1. W3Au (Fm-3m, cubic): EAM (force field) volume of the unit cell (Z = 4) 271.6 Å³